Crystal  Functional  Remark  Result
Fddd Sc2Te3(001) on Fm-3m Xe(100), fit 2  r2SCAN+rVV10  -  W_sep 0.127 J/m^2; minimum atom–atom distance between film and substrate 3.40 Å; interface dipole 0.402 eV
film of Sn2S3(001) on CaMg2As2(0001)  r2SCAN+rVV10  -  W_sep 0.49 J/m^2; minimum atom–atom distance between film and substrate 2.51 Å; interface dipole 0.84 eV
Cmcm CaAg(111) on F-43m CdSe(110)  r2SCAN+rVV10  this method failed a lab check: work of separation  W_sep 1.58 J/m^2
Zr(0001) on LiF(110) (rock salt structure)  r2SCAN+rVV10  this method failed a lab check: a work of adhesion's change between two substrates  W_sep 0.810 J/m^2; effective work of adhesion min(W_sep, 2γ_metal) 0.807 J/m^2; Young–Dupré contact angle 126 deg
R3m NiS(10-11) on Fm-3m LaSe(100)  r2SCAN+rVV10  -  W_sep 2.03 J/m^2; minimum atom–atom distance between film and substrate 2.56 Å; ΔΦ (NiS relative to LaSe) 3.25 eV
film of NiO(100) on CaSe(100)  r2SCAN+rVV10  -  W_sep 0.69 J/m^2; minimum atom–atom distance between film and substrate 2.72 Å; interface dipole -0.30 eV
film of Cr2AlC(0001) on SrTl(111)  r2SCAN+rVV10  -  W_sep 2.59 J/m^2; minimum atom–atom distance between film and substrate 2.80 Å; ΔΦ (Cr2AlC relative to SrTl) 1.15 eV
film of Mo5Si3(100) on A15 W(100)  r2SCAN+rVV10  -  W_sep 5.75 J/m^2; minimum atom–atom distance between film and substrate 2.52 Å; ΔΦ (Mo5Si3 relative to W) -0.781 eV